{"formula": "UFe2Ge2", "sg": "I4/mmm", "xc": "r2SCAN", "site moments (U) [μB]": -2.46, "site moments (Fe) [μB]": 2.78}
{"formula": "Y5Pt2In", "sg": "I4/mcm", "xc": "r2SCAN", "site moments (In) [μB]": 0.03}
{"formula": "Tl3MnSb2Se6", "sg": "C2/m, No. 12", "xc": "r2SCAN+rVV10", "site moments (Mn) [μB]": 4.23}
{"formula": "Nb3VMn4", "sg": "P4/mmm, No. 123", "xc": "r2SCAN", "site moments (V) [μB]": -2.09}
{"formula": "Sc2CoZn", "sg": "Fm-3m", "xc": "r2SCAN", "site moments (Sc) [μB]": -0.23, "site moments (Co) [μB]": 1.50, "site moments (Zn) [μB]": -0.06}
{"formula": "CaYNiO4", "sg": "I4mm, No. 107", "xc": "r2SCAN+U", "site moments (Ni) [μB]": 1.10}
{"formula": "Y4NiTe", "sg": "Pnma", "xc": "r2SCAN", "site moments (Ni) [μB]": 0.21}
{"formula": "paramontroseite VO2", "sg": "Pnma", "xc": "r2SCAN", "site moments (V) [μB]": 0.85}